DFT results

Within PBE+U, weberite-type CrNiNa2F7 is found to have a magnetic moment per formula unit of 5.00 μB.
Within r2SCAN, monoclinic TaTlO2F2 (P2_1/c) is found to have a net magnetic moment of 0.00 μB/formula unit.
Within r2SCAN+rVV10, hexagonal NaAs4O6Cl (P6/mmm) is found to have a magnetic moment of 0.00 μB per formula unit.
Ca4Pd3Cu (Pmm2) was studied in r2SCAN, where its total spin moment equals 0.00 μB/formula unit.